First-principles data

* monoclinic InSe: r2SCAN+rVV10 constant-volume heat capacity (Cv, 50 K) 21.4 J/(mol K), constant-volume heat capacity (Cv, 100 K) 37.2 J/(mol K), constant-volume heat capacity (Cv, 200 K) 46.0 J/(mol K), constant-volume heat capacity (Cv, 298 K) 48.0 J/(mol K), constant-volume heat capacity (Cv, 600 K) 49.4 J/(mol K), constant-volume heat capacity (Cv, 1000 K) 49.8 J/(mol K); vs lab value: InSe (phase not stated): heat capacity = 12.023 cal/(mol K) (298 K)
* KAu(IO3)4 (space group C2): r²SCAN constant-volume heat capacity (Cv, 50 K) 103 J/(mol K), constant-volume heat capacity (Cv, 100 K) 193 J/(mol K), constant-volume heat capacity (Cv, 200 K) 293 J/(mol K), constant-volume heat capacity (Cv, 298 K) 349 J/(mol K), constant-volume heat capacity (Cv, 600 K) 416 J/(mol K), constant-volume heat capacity (Cv, 1000 K) 436 J/(mol K)
* MnGa2S4 (space group I-4): r²SCAN constant-volume heat capacity (Cv, 50 K) 39.9 J/(mol K), constant-volume heat capacity (Cv, 100 K) 86.1 J/(mol K), constant-volume heat capacity (Cv, 200 K) 137.9 J/(mol K), constant-volume heat capacity (Cv, 298 K) 155.4 J/(mol K), constant-volume heat capacity (Cv, 600 K) 169.4 J/(mol K), constant-volume heat capacity (Cv, 1000 K) 172.9 J/(mol K)
* CO2 (space group P42/mnm): r2SCAN+rVV10 constant-volume heat capacity (Cv, 50 K) 20.7 J/(mol K), constant-volume heat capacity (Cv, 100 K) 34.2 J/(mol K), constant-volume heat capacity (Cv, 200 K) 42.9 J/(mol K), constant-volume heat capacity (Cv, 298 K) 48.9 J/(mol K), constant-volume heat capacity (Cv, 600 K) 59.4 J/(mol K), constant-volume heat capacity (Cv, 1000 K) 66.3 J/(mol K)
* NaSmTe2 (space group R-3m): r2SCAN+rVV10 constant-volume heat capacity (Cv, 50 K) 50.8 J/(mol K), constant-volume heat capacity (Cv, 100 K) 82.0 J/(mol K), constant-volume heat capacity (Cv, 200 K) 94.8 J/(mol K), constant-volume heat capacity (Cv, 298 K) 97.6 J/(mol K), constant-volume heat capacity (Cv, 600 K) 99.2 J/(mol K), constant-volume heat capacity (Cv, 1000 K) 99.6 J/(mol K)
* Ca2Ga2O5 (space group Ima2): r²SCAN constant-volume heat capacity (Cv, 50 K) 21.6 J/(mol K), constant-volume heat capacity (Cv, 100 K) 72.9 J/(mol K), constant-volume heat capacity (Cv, 200 K) 143.1 J/(mol K), constant-volume heat capacity (Cv, 298 K) 177.3 J/(mol K), constant-volume heat capacity (Cv, 600 K) 209.7 J/(mol K), constant-volume heat capacity (Cv, 1000 K) 218.7 J/(mol K)
* Ca2Ti3O8 (space group C2/m): r²SCAN constant-volume heat capacity (Cv, 50 K) 27 J/(mol K), constant-volume heat capacity (Cv, 100 K) 87 J/(mol K), constant-volume heat capacity (Cv, 200 K) 188 J/(mol K), constant-volume heat capacity (Cv, 298 K) 244 J/(mol K), constant-volume heat capacity (Cv, 600 K) 300 J/(mol K), constant-volume heat capacity (Cv, 1000 K) 315 J/(mol K)
* Mg3Nb2O8 (space group Cmce): r²SCAN constant-volume heat capacity (Cv, 50 K) 23 J/(mol K), constant-volume heat capacity (Cv, 100 K) 86 J/(mol K), constant-volume heat capacity (Cv, 200 K) 186 J/(mol K), constant-volume heat capacity (Cv, 298 K) 239 J/(mol K), constant-volume heat capacity (Cv, 600 K) 296 J/(mol K), constant-volume heat capacity (Cv, 1000 K) 313 J/(mol K)